According to r2SCAN+rVV10, amorphous Ti62Zr38 oxide (remark: a learned potential made the glass) has a vibrational entropy at 300 K of 2.10 k_B per atom and a zero-point vibrational energy of 72.6 meV atom⁻¹.